Mn2ZrNbO8 [Cmmm, no. 65] / r²SCAN+U / field gradient Vzz (Mn) 4.38 ×10²¹ V/m² / field gradient's asymmetry (Mn) 0.67 / quadrupole coupling size (Mn) 35.0 MHz / highest NQR line (Mn) 9.77 MHz / field gradient Vzz (Zr) -5.24 ×10²¹ V/m² / field gradient's asymmetry (Zr) 0.81
Cu3AsSeS3 [Cm, no. 8] / GW (G0W0@HSE06) / quasiparticle weight at valence top 0.72 / quasiparticle weight at conduction bottom 0.73
Cd2Zn2STe3 [Pm, no. 6] / HSE12s / calculated widest gap near the Fermi level 1.697 eV / calculated gap between filled and empty levels 1.697 eV
ScIrAu2 [P4/mmm, no. 123] / r2SCAN / reflectance (450 nm) 63 % / reflectance (550 nm) 64 % / reflectance (633 nm) 66 % / reflectance (650 nm) 67 %
BaAg6As2 [P4/mmm, no. 123] / r2SCAN / calculated band gap 0.0 eV
K4BeP2 [R-3m], Si on P's site / HSE06 / transition level above valence band (+1/0) 0.40 eV / transition level below conduction band (+1/0) 1.48 eV / transition level above valence band (0/-1) 1.48 eV / transition level below conduction band (0/-1) 0.41 eV
SrFe2Al3 [Cmcm, no. 63] / r2SCAN / nearest neighbours (Fe–Al) 2.52 Å / nearest neighbours (Sr–Al) 3.22 Å
MnNi6Ga5 [Cmmm, no. 65] / r2SCAN / shear modulus 49.2 GPa / Young's modulus 135 GPa / Poisson ratio 0.37 / density 8.73 g/cm³ / hydrostatic bulk modulus 171 GPa / universal anisotropy index 6.4
CsRb2KS2 [P-4m2, no. 115] / PBEsol / calculated band gap 2.0 eV
NaNb4C3S2 [P-3m1] / r2SCAN / share of the equilibrium shape on its main form of face 43 % / elongation of the equilibrium shape 1 / sphericity of the equilibrium shape 0.84
C14H15F6IrO [P-1] / r²SCAN+rVV10 / quadrupole coupling size (O) 0.817 MHz / highest NQR line (O) 0.227 MHz
Rb2BaCd2Se2S2 [Cm, no. 8] / AK13 / mean electron effective mass 0.70 m_e